DFT results

Q: What does r²SCAN+U and HSE06 give for Mn2GaCrO6 [P1, #1]?
A: The largest shear thickness coupling k2 is 8.4 %, the largest clamped film e31f is 1.11 C/m² and the largest harvesting figure is 9.7 GPa.

Task: estimate the r2SCAN result for LaTiTaO6 [Pna21, #33].
Answer: largest shear thickness coupling k2 1.5 %, largest clamped film e31f 1.13 C/m² and largest harvesting figure 3.0 GPa

Task: estimate the r2SCAN result for Zr2Pt2GaBi [I-42d, #122].
Answer: largest shear thickness coupling k2 0.1 %, largest clamped film e31f 0.09 C/m² and largest harvesting figure 0.04 GPa

Task: estimate the r²SCAN+U and HSE06 result for Cr4OF11 [P2, #3].
Answer: largest shear thickness coupling k2 0.1 %, largest clamped film e31f 0.05 C/m² and largest harvesting figure 0.04 GPa

Q: What does r²SCAN+rVV10 and r²SCAN give for SiTe [Cmc21, #36]?
A: The largest shear thickness coupling k2 is 3.5 %, the largest clamped film e31f is 0.29 C/m² and the largest harvesting figure is 0.94 GPa.